First-principles data

Task: estimate the vdW-DF3-opt1 result for MoGe$_{2}$ (space group P6$_{2}$22).
Answer: unit cell volume 135.2 Å³, number of atoms in the cell 9 and volume per atom 15.02 Å³

Q: What does DFT (PBE) give for Li4ReO4 (space group I4/m)?
A: The unit-cell volume (Z = 2) is 182.7 Å³.

Q: What does SevenNet-0+D3(BJ) (machine-learned potential) give for BaPbI (space group R$\bar{3}$m)?
A: The cell volume (hexagonal axes, Z = 6) is 798.4 Å³ and the volume per atom is 44.35 Å³.

Task: estimate the r²SCAN+U result for Na3Co5O8 (space group R-3m).
Answer: unit cell volume (hexagonal axes, 48 atoms) 448.8 Å³

Task: estimate the PET-OMAD-S (machine-learned potential) result for AuAg$_{2}$Bi$_{2}$ (space group Cmce).
Answer: volume of the conventional unit cell 449.1 Å³ and number of atoms in the cell 20

Q: What does PET-OMAD-S (machine-learned potential) give for CaCd$_{2}$Zn$_{2}$Te$_{5}$ (space group R3m)?
A: The volume of the unit cell (hexagonal axes) is 994.3 Å³ and the number of formula units Z is 3.

Task: estimate the r2SCAN meta-GGA result for VNi4P16 (space group C2/c).
Answer: volume of the unit cell (84 atoms) 1198 Å³

Task: estimate the DFT-LDA result for Ga3AlPAs3 (space group Amm2).
Answer: unit cell volume 345.5 Å³ and number of formula units Z 2

Q: What does r²SCAN+U+rVV10 give for WMoCl$_{6}$ (space group P312)?
A: The unit cell volume is 193.4 Å³, the number of atoms in the cell is 8 and the volume per atom is 24.18 Å³.

Task: estimate the DFT (PBE) result for In (space group Pm$\bar{3}$m).
Answer: conventional cell volume 28.88 Å³ and number of atoms in the cell 1

Q: What does HSE06 hybrid DFT give for Mg2NbN3 (space group P21/c)?
A: The conventional cell volume is 250.8 Å³ and the number of atoms in the cell is 24.

Task: estimate the EAM (force field) result for hcp Ti.
Answer: unit cell volume 35.74 Å³, number of atoms in the cell 2 and volume per atom 17.87 Å³